SevenNet-0+D3(BJ) (machine-learned potential) gives zircon-type scandium phosphate a unit cell volume of 253.1 Å³ and a number of atoms in the cell of 24.
r2SCAN+rVV10 gives rhombohedral Cd₄TeS₇ (R3) a unit cell volume (hexagonal axes) of 799.9 Å³ and a number of atoms in the cell of 36.
DFT-r2SCAN predicts that elpasolite Na₂LiAlH₆ has a unit cell volume of 385.2 Å³ and a number of formula units Z of 4.
DFT-r2SCAN gives monoclinic LiVO₂(OH)₂ (P2₁) a unit cell volume of 213.4 Å³ and a number of formula units Z of 2.
BEEF-vdW gives Ta2MoOs (Fm-3m) a unit cell volume (16 atoms) of 263.8 Å³.
DFT-PBEsol gives orthorhombic Fe₅Co₂Pd₂Mn (Amm2) a unit cell volume of 237.6 Å³ and a number of atoms in the cell of 20.
DFT-r2SCAN gives In5Ga4Sn (Cm) a unit cell volume of 477.8 Å³ and a number of formula units Z of 2.
DFT (LDA) predicts that Ga3AlN4 (C2/m) has a unit cell volume of 288.5 Å³, a number of atoms in the cell of 32 and a volume per atom of 9.015 Å³.
vdW-DF2 predicts that tetragonal Zr₂FeGaC (P4/mmm) (remark: not the ground state) has a unit cell volume of 83.33 Å³ and a number of formula units Z of 1.
SCAN gives cubic Fe₄SiGe₃ (Im3̄m) a unit cell volume of 178.9 Å³, a number of formula units Z of 2 and a volume per atom of 11.18 Å³.
r2SCAN+rVV10 gives WTlOI4 (C2/m) a unit cell volume (Z = 2) of 431.8 Å³.
DFT-r2SCAN gives hexagonal Na3Bi (P63/mmc) a unit cell volume of 244.5 Å³ and a number of atoms in the cell of 8.
DFT-r2SCAN gives monoclinic SnIr₂Se₃ (P2₁) a unit cell volume of 230.0 Å³, a number of atoms in the cell of 12 and a volume per atom of 19.17 Å³.
DFT (LDA) gives orthorhombic K₂CaH₃F (Immm) a unit cell volume (Z = 2) of 244.8 Å³ and a volume per atom of 17.49 Å³.
DFT-r2SCAN predicts that tetragonal Zr₂AuIn₂ (P4/m) has a unit cell volume (Z = 2) of 210.6 Å³.
SevenNet-l3i5 (machine-learned potential) predicts that Cs4GaNbBr12 (R-3m) has a unit cell volume (hexagonal axes) of 2164 Å³, a number of formula units Z of 3 and a volume per atom of 40.07 Å³.
r2SCAN+rVV10 gives triclinic C₄H₁₀CaN₂O₅ (P1̄) a unit cell volume (Z = 2) of 365.6 Å³.
DFT-PBEsol gives KGeH3 (P21/m) a unit cell volume of 159.6 Å³ and a number of atoms in the cell of 10.
SevenNet-0+D3(BJ) (machine-learned potential) gives CaIrO3-type gallium(III) oxide (Cmcm) a unit cell volume of 187.9 Å³ and a number of formula units Z of 4.
DFT-r2SCAN predicts that hexagonal Sr₃CrN₃ (P6₃/m) has a unit cell volume (Z = 2) of 273.7 Å³.
r2SCAN+rVV10 predicts that monoclinic W₂Mo₂STe₇ (Cm) has a unit cell volume (24 atoms) of 597.8 Å³.
PET-MAD-S 1.6 (machine-learned potential) gives ZrTa5B6 (C2/m) a unit cell volume (24 atoms) of 301.2 Å³.
DFT-r2SCAN predicts that orthorhombic CsPSSe₂ (Immm) has a unit cell volume of 681.0 Å³, a number of formula units Z of 4 and a volume per atom of 34.05 Å³.
revPBE+D3 gives H4B2O4 (P21/c) a unit cell volume (Z = 4) of 365.2 Å³.
PET-MAD-S 1.6 (machine-learned potential) gives cubic discandium carbide (Fd3̄m) a unit cell volume (Z = 16) of 835.6 Å³.
optB86b-vdW gives tetragonal calcium hydride iodide (P4/nmm) a unit cell volume (6 atoms) of 139.0 Å³.
DFT-PBEsol gives TiCo3Al2 (P4/mmm) a unit cell volume of 70.48 Å³, a number of formula units Z of 1 and a volume per atom of 11.75 Å³.
rev-vdW-DF2 predicts that monoclinic FeC₂N₂O₂ (C2/m) has a unit cell volume of 169.9 Å³, a number of formula units Z of 2 and a volume per atom of 12.13 Å³.
r2SCAN+D3(BJ)-ATM predicts that monoclinic Hf₆C₅O (C2/m) has a unit cell volume of 295.5 Å³ and a number of formula units Z of 2.
DFT-PBEsol predicts that tetragonal LaZr₂Pd₂ (I4/mmm) has a unit cell volume of 228.3 Å³ and a number of atoms in the cell of 10.
DFT (LDA) predicts that rock-salt cadmium telluride has a unit cell volume (Z = 4) of 210.7 Å³.
r2SCAN+U predicts that cubic nickel germanate (Fd3̄m) has a unit cell volume of 559.4 Å³ and a number of formula units Z of 8.